Calculated properties

a dielectric-dependent hybrid+SOC gives the junction between β-Al1.5In0.25Ga0.25O3 and β-(Al0.25Ga0.75)2O3 on a (001) β-Ga2O3 substrate (remark: this method failed a lab check: barrier for holes) a valence-band edge of β-Al1.5In0.25Ga0.25O3 above that of β-(Al0.25Ga0.75)2O3 of -0.299 eV. a dielectric-dependent hybrid+SOC gives Na0.5Ag0.5Ta0.5Sb0.5O3/KTaO3 on SrTiO3(001) a valence-band edge of Na0.5Ag0.5Ta0.5Sb0.5O3 above that of KTaO3 of 0.396 eV, a computed band gap of Na0.5Ag0.5Ta0.5Sb0.5O3 of 4.246 eV and a computed band gap of KTaO3 of 3.854 eV. a dielectric-dependent hybrid+SOC gives KTa0.25Nb0.75O3/CaZrO3 on SrTiO3(001) a valence-band edge of KTa0.25Nb0.75O3 above that of CaZrO3 of 0.197 eV, a computed band gap of KTa0.25Nb0.75O3 of 3.118 eV and a computed band gap of CaZrO3 of 6.229 eV. a dielectric-dependent hybrid+SOC gives the junction between BaTiO3 and NaTaO3 on a (001) NaTaO3 substrate a valence-band edge of BaTiO3 above that of NaTaO3 of 0.729 eV, a computed band gap of BaTiO3 of 3.199 eV and a computed band gap of NaTaO3 of 4.481 eV. HSE06+SOC gives the junction between GeSn (Sn fraction 0.03125) and ZnMgSe (Zn fraction 0.9375) on a (110) GaAs substrate a valence-band edge of Ge0.96875Sn0.03125 above that of Zn0.9375Mg0.0625Se of 1.687 eV, a computed band gap of Ge0.96875Sn0.03125 of 0.579 eV and a computed band gap of Zn0.9375Mg0.0625Se of 2.373 eV.